DFT results

SmAgUO5 (P4/nmm); r2SCAN; unit-cell volume (16 atoms) 216.5 Å³; volume per atom 13.53 Å³
PbHgS2 (R3m); PBE+D3; unit-cell volume (hexagonal axes) 288.1 Å³; number of formula units Z 3
YB12 (Fm-3m); r2SCAN; unit cell volume 420.2 Å³; number of atoms in the cell 52
ordered Mg0.5Hg0.5F2 (P4/mmm); BLYP; volume of the conventional unit cell 76.76 Å³; number of atoms in the cell 6; volume per atom 12.79 Å³
ScIn3Ti2Se10 (C2/m); r2SCAN+rVV10; unit-cell volume 780.2 Å³; number of atoms in the cell 32; volume per atom 24.38 Å³
Mg6SeTe5 (Cm); PBEsol; cell volume V (24 atoms) 769.5 Å³
MoSi2 (P4/mmm); PBEsol; cell volume V (3 atoms) 46.77 Å³; volume per atom 15.59 Å³
SrLi2O2 (I41/amd); SevenNet-l3i5 (machine-learned potential); conventional cell volume (Z = 4) 279.9 Å³